crystal; space group; method; result
In6Te4SeS3; P1; PBEsol; "unit cell volume 367.9 Å³; number of formula units Z 1"
MgSc2Se2Te2; P1; PET-OMat-S (machine-learned potential); unit cell volume (7 atoms) 237.2 Å³